Fe2Mn3Pt (P-3m1) / DFT-LDA (remark: another spin order may be lower) / magnetic moment per formula unit: 10.83 μB
rock-salt KBr (Fm-3m) / r²SCAN+rVV10 / total magnetization: 0.00 μB per formula unit
NdHoB$_{2}$N$_{4}$ (R32, no. 155) / r²SCAN (remark: 4f moments left out) / net magnetic moment: 0.00 μB per formula unit
FeSiO3 (C2/c) / PBE+U (remark: other calculations of this phase find no net moment) / total magnetic moment: 4.0 μB/formula unit
GaSe (P-6m2) / r²SCAN / magnetic moment: 0.00 μB per formula unit
Hf2Ir2Co2ZnIn (P-4m2) / DFT-LDA (remark: doubtful: it relaxed to a cell whose proportions differ from the given one's by over 8%) / net moment: 0.00 μB/formula unit
Cu(HSO4)2 (P21/c) / r²SCAN+U+rVV10 (remark: the magnetic order is undecided) / net magnetic moment: 1.00 μB per formula unit
CsPrHgSe$_{3}$ (Cmcm, no. 63) / r²SCAN (remark: 4f moments left out) / net moment m per formula unit: 0.00 μ_B
MnThI$_{6}$ (R$\bar{3}$, no. 148) / r²SCAN+U / total magnetic moment per formula unit: 0.00 μB
KSbB$_{2}$O$_{6}$ (Cc, no. 9) / r²SCAN / net moment m per formula unit: 0.00 μ_B
Hg$_{3}$Ti$_{5}$Br$_{4}$Cl$_{6}$ (Cm, no. 8) / rev-vdW-DF2 / total spin moment: 0.00 μB/formula unit
thiospinel MgCr$_{2}$S$_{4}$ / GGA-PBE / total magnetic moment per formula unit: 6.00 μB
CaCr$_{2}$SiO$_{6}$ (C2, no. 5) / PBE+U (remark: another spin order may be lower) / net magnetic moment: 6.0 μB/formula unit
TlBa$_{6}$Zr$_{6}$SbO$_{21}$ (R$\bar{3}$, no. 148) / r²SCAN / net moment m per formula unit: 0.00 μ_B
MnFeHfN$_{3}$ (Imm2, no. 44) / r²SCAN (remark: the magnetic order is undecided) / total magnetic moment: 7.16 μB per formula unit
orthorhombic CaCl2 (Pnnm) / r²SCAN / net magnetic moment: 0.00 μB/formula unit
Mn3Fe3O8 (R-3m) / r²SCAN / magnetic moment: 9.00 μB/formula unit
Ti2Cl3I3 (Pm) / RPBE / total spin moment: 0.00 μB per formula unit
KNbB$_{2}$O$_{6}$ (Cm, no. 8) / optB86b-vdW / total spin moment: 0.00 μB/formula unit
BiSbTe (P3m1, no. 156) / r²SCAN+rVV10 / net moment per formula unit: 0.00 μB
Tl$_{2}$MgSiSe$_{4}$ (C2/c, no. 15) / r²SCAN+rVV10 / net magnetic moment: 0.00 μB per formula unit
Co$_{2}$Ni$_{2}$SiGe (Pm, no. 6) / r²SCAN (remark: another spin order may be lower) / total spin moment: 2.30 μB per formula unit
Fe$_{7}$Co$_{2}$ (P$\bar{3}$m1, no. 164) / r²SCAN / magnetic moment per formula unit: 22.07 μB
AlOI (Pmmn, no. 59) / rev-vdW-DF2 / magnetic moment: 0.00 μB/formula unit